Q: What does HSE give for Cu3Au3Ta2Se8 (space group R3m)?
A: The net magnetic moment is 0.00 μB/atom.

Task: estimate the r2SCAN+rVV10 result for Sr6AsS4 (space group Cmcm).
Answer: net magnetic moment 0.09 μB/atom

Task: estimate the r2SCAN+rVV10 result for rubidium metaphosphate (RbPO3) (space group P2_1/c).
Answer: net magnetic moment 0.00 μB/atom

Task: estimate the r²SCAN result for Bi2GeWO8 (space group P-1).
Answer: net magnetic moment 0.00 μB/atom

Q: What does r2SCAN+rVV10 give for Ti3Cu3Sb4 (space group P6_3/mmc)?
A: The net magnetic moment is 0.00 μB/atom.

Q: What does r2SCAN+U give for RbNiScF6 (space group Imma)?
A: The net magnetic moment is 0.00 μB/atom.

Task: estimate the r²SCAN result for ThAl4C4 (space group I4/m).
Answer: net magnetic moment 0.00 μB/atom

Task: estimate the r²SCAN result for Y4CoPd3 (space group P4/mmm).
Answer: net magnetic moment 0.00 μB/atom

Task: estimate the r2SCAN+rVV10 result for C17H15CuNO4 (space group P-1).
Answer: net magnetic moment 0.00 μB/atom

Task: estimate the r²SCAN result for K3EuSb2O6 (space group P-3m1).
Answer: net magnetic moment 0.50 μB/atom

Q: What does r²SCAN give for InAlO3 (space group C2/m)?
A: The net magnetic moment is 0.00 μB/atom.

Q: What does r²SCAN give for EuZnPH (space group P6_3mc)?
A: The net magnetic moment is 1.75 μB/atom.

Task: estimate the r2SCAN0 result for rubidium iron molybdate (RbFeMo2O8) (space group P-3m1) (remark: in its own antiferromagnetic order).
Answer: net magnetic moment 0.00 μB/atom

Q: What does r2SCAN+rVV10 give for Ba3NF3 (space group R-3)?
A: The net magnetic moment is 0.00 μB/atom.

Task: estimate the r²SCAN result for EuNi2As2 (space group I4/mmm).
Answer: net magnetic moment 0.00 μB/atom

Q: What does r²SCAN give for La12MgIn3 (space group P4/mmm)?
A: The net magnetic moment is 0.03 μB/atom.

Task: estimate the r²SCAN result for FeNi4Zn3 (space group P4/mmm) (+1% (001) biaxial strain).
Answer: net magnetic moment 0.48 μB/atom

Q: What does r²SCAN give for Fe2Pd5Pt2 (space group C2/m)?
A: The net magnetic moment is 0.99 μB/atom.

Q: What does r2SCAN+rVV10 give for Ti3N2 (space group Immm)?
A: The net magnetic moment is 0.00 μB/atom.

Task: estimate the r2SCAN+rVV10 result for Rb3YPu2Te6 (space group C2/m).
Answer: net magnetic moment 0.00 μB/atom

Task: estimate the r²SCAN result for FePS (space group P2/m).
Answer: net magnetic moment 0.00 μB/atom

Task: estimate the r2SCAN+rVV10 result for Sr8SbP4 (space group C2/m).
Answer: net magnetic moment 0.07 μB/atom

Task: estimate the GGA-PBEsol result for V2SiAs (space group P-6m2).
Answer: net magnetic moment 0.00 μB/atom

Task: estimate the HSE result for Zn2InTaO6 (space group R3).
Answer: net magnetic moment 0.00 μB/atom